Compound	Space group	System	Functional	Remark	Result
wurtzite zinc sulfide	P6_3mc	In_Zn center	r²SCAN with HSE06 band edges	-	number of unpaired electrons in the +1 charge state 0.00; number of unpaired electrons in the 0 charge state 1; number of unpaired electrons in the -1 charge state 0.00
wurtzite-stannite Cu2MgS4Si	-	Mg_Cu center	r²SCAN with HSE06 band edges	further charges may be stable	number of unpaired electrons in the +1 charge state 0.00; number of unpaired electrons in the 0 charge state 1
AlBCaO4	Ccc2	B_Al center	r²SCAN with HSE06 band edges	-	number of unpaired electrons in the +1 charge state 1; number of unpaired electrons in the 0 charge state 0.00
O4SnTi	I4_1md	F_O center, site 8b at 0 0.2 0.24	r²SCAN with HSE06 band edges	further charges may be stable	number of unpaired electrons in the +1 charge state 0.00; number of unpaired electrons in the 0 charge state 1
AlSr2Te5Y	Cmc2_1	Al_Y center	r²SCAN+rVV10 with HSE06 band edges	-	number of unpaired electrons in the +1 charge state 1; number of unpaired electrons in the 0 charge state 0.00; number of unpaired electrons in the -1 charge state 1
fergusonite lutetium tantalate	C2/c	O_i center	r²SCAN with HSE06 band edges	further charges may be stable	number of unpaired electrons in the +2 charge state 0.00; number of unpaired electrons in the +1 charge state 1; number of unpaired electrons in the 0 charge state 0.00; number of unpaired electrons in the -2 charge state 0.00
Au2BaO4	I4_1/a	Au_Ba center	r²SCAN with HSE06 band edges	further charges may be stable	number of unpaired electrons in the 0 charge state 1; number of unpaired electrons in the -1 charge state 0.00
tin tetraborate	Pmn2_1	C_O center, site 4b at 0.22 0.87 0.27	r²SCAN with HSE06 band edges	further charges may be stable	number of unpaired electrons in the 0 charge state 0.00; number of unpaired electrons in the -1 charge state 1; number of unpaired electrons in the -2 charge state 0.00
Au2K2S4Sn	P-1	N_S center, site 2i at 0.28 0.41 0.78	r²SCAN+rVV10 with HSE06 band edges	-	number of unpaired electrons in the +1 charge state 0.00; number of unpaired electrons in the 0 charge state 1; number of unpaired electrons in the -1 charge state 0.00
HgMgTe2	I-42d	Mn_Mg center	r²SCAN+rVV10 with HSE06 band edges	-	number of unpaired electrons in the +1 charge state 4; number of unpaired electrons in the 0 charge state 5
F2O3WZn	Cmcm	O_F center	r²SCAN with HSE06 band edges	-	number of unpaired electrons in the +1 charge state 2; number of unpaired electrons in the 0 charge state 1; number of unpaired electrons in the -1 charge state 0.00
potassium hexahydroxoplumbate(IV)	R-3	Cl_O center	r²SCAN with HSE06 band edges	-	number of unpaired electrons in the +1 charge state 0.00; number of unpaired electrons in the 0 charge state 1; number of unpaired electrons in the -1 charge state 0.00
rhombohedral yttrium oxyfluoride	R-3m	Zr_Y center	r²SCAN with HSE06 band edges	-	number of unpaired electrons in the +1 charge state 0.00; number of unpaired electrons in the 0 charge state 1; number of unpaired electrons in the -1 charge state 0.00; number of unpaired electrons in the -2 charge state 1; number of unpaired electrons in the -3 charge state 0.00
Li2Mg2NO9P3	P2_13	V_P center	r²SCAN with HSE06 band edges	-	number of unpaired electrons in the +3 charge state 0.00; number of unpaired electrons in the +1 charge state 0.00; number of unpaired electrons in the -1 charge state 0.00; number of unpaired electrons in the -2 charge state 1; number of unpaired electrons in the -3 charge state 0.00
O8SiZr3	I-42m	Cl_O center, site 8i at 0.2 0.2 0.42	r²SCAN with HSE06 band edges	further charges may be stable	number of unpaired electrons in the +1 charge state 0.00; number of unpaired electrons in the 0 charge state 1
Al4O15Sc2Sr6	C2	Mg_Al center, site 4c at 0.19 0.04 0.76	r²SCAN with HSE06 band edges	further charges may be stable	number of unpaired electrons in the +1 charge state 0.00; number of unpaired electrons in the 0 charge state 1; number of unpaired electrons in the -1 charge state 0.00
rubidium lanthanum tungstate	C2/m	Mg_La center	r²SCAN with HSE06 band edges	-	number of unpaired electrons in the +3 charge state 0.00; number of unpaired electrons in the +2 charge state 1; number of unpaired electrons in the +1 charge state 0.00; number of unpaired electrons in the -1 charge state 0.00
BaGeF6	R-3m	Ga on Ge's site	r²SCAN with HSE06 band edges	further charges may be stable	number of unpaired electrons in the 0 charge state 1; number of unpaired electrons in the -1 charge state 0.00
Cu2MgTiS4	I-42m	Nb on Ti's site	r²SCAN with HSE06 band edges	further charges may be stable	number of unpaired electrons in the +1 charge state 0.00; number of unpaired electrons in the 0 charge state 1
olivine-type calcium thiosilicate	-	S_Si center	r²SCAN with HSE06 band edges	-	number of unpaired electrons in the +2 charge state 0.00; number of unpaired electrons in the +1 charge state 1; number of unpaired electrons in the 0 charge state 0.00; number of unpaired electrons in the -1 charge state 1; number of unpaired electrons in the -2 charge state 0.00; number of unpaired electrons in the -4 charge state 0.00
calcite-type InBO3	R-3c	F on O's site	r²SCAN with HSE06 band edges	further charges may be stable	number of unpaired electrons in the +1 charge state 0.00; number of unpaired electrons in the 0 charge state 1
MgSe3Zn2	Cc	N_Se center, site 4a at 0.37 0.41 0.12	r²SCAN with HSE06 band edges	further charges may be stable	number of unpaired electrons in the 0 charge state 1; number of unpaired electrons in the -1 charge state 0.00
PRhSe	P2_13	Cl_Se center	r²SCAN with HSE06 band edges	further charges may be stable	number of unpaired electrons in the +1 charge state 0.00; number of unpaired electrons in the 0 charge state 1
scheelite-type LuVO4	I41/a	O vacancy	r²SCAN with HSE06 band edges	-	number of unpaired electrons in the +2 charge state 0.00; number of unpaired electrons in the +1 charge state 1
diamond cubic silicon	Fd-3m	Cl_Si center	r²SCAN with HSE06 band edges	-	number of unpaired electrons in the +2 charge state 1; number of unpaired electrons in the +1 charge state 0.00; number of unpaired electrons in the 0 charge state 1
lanthanum aluminate	Cmcm	V_Al center, site 4c at 0 0.41 0.25	r²SCAN with HSE06 band edges	-	number of unpaired electrons in the +3 charge state 0.00; number of unpaired electrons in the +2 charge state 1; number of unpaired electrons in the +1 charge state 2; number of unpaired electrons in the -2 charge state 1; number of unpaired electrons in the -3 charge state 0.00
ilmenite-type MgSnO3	R-3	interstitial O	r²SCAN with HSE06 band edges	-	number of unpaired electrons in the +2 charge state 2; number of unpaired electrons in the +1 charge state 1; number of unpaired electrons in the 0 charge state 0.00; number of unpaired electrons in the -2 charge state 0.00
zircon-type scandium phosphate	-	N_O center	r²SCAN with HSE06 band edges	-	number of unpaired electrons in the +1 charge state 2; number of unpaired electrons in the 0 charge state 1; number of unpaired electrons in the -1 charge state 0.00
Ca2O8Zr3	C2/m	Nb_Zr center, site 4h at 0 0.26 0.5	r²SCAN with HSE06 band edges	-	number of unpaired electrons in the +1 charge state 0.00; number of unpaired electrons in the 0 charge state 1; number of unpaired electrons in the -1 charge state 2
barium zirconium borate	R-3	Al_Zr center	r²SCAN with HSE06 band edges	further charges may be stable	number of unpaired electrons in the 0 charge state 1; number of unpaired electrons in the -1 charge state 0.00